PBEsol run on AlTa (I41/amd) finished: formation enthalpy = -0.17 eV per atom [experiment: AlTa (phase not stated): formation enthalpy -19.2 kcal/mol (298 K)]
r2SCAN run on KMoO5Sb (P21/c) finished: formation enthalpy = -1.99 eV per atom
r2SCAN+U run on NaMnFe2(PO4)3 (C2/c) finished: formation enthalpy = -2.33 eV per atom
r2SCAN run on Mo3Ag2Si5 (Cccm) finished: formation enthalpy = 0.21 eV per atom